Simulation summary

Cs5Nb2S4Br9 (space group Immm) / r2SCAN+rVV10 / shear modulus 7.3 GPa / modulus of elasticity 19.0 GPa / Poisson's ratio 0.30 / crystal density 4.19 g/cc / K 15.8 GPa / universal anisotropy index (5G_V/GR + KV/KR − 6) 1.1